Simulation summary

We ran DFT-r2SCAN on alpha-MgNa2Pb and found that its conventional cell volume (Z = 2) is 227.6 Å³. We ran DFT-r2SCAN on BiHg2Pt (Cmce) and found that its conventional cell volume is 817.9 Å³ and its number of atoms in the cell is 32. We ran r2SCAN+rVV10 on WC-type HfS (P-6m2) and found that its conventional cell volume is 33.94 Å³, its number of atoms in the cell is 2 and its volume per atom is 16.97 Å³. We ran r2SCAN+U on TlFeO2 (R3m) and found that its conventional cell volume (hexagonal axes, Z = 3) is 162.6 Å³.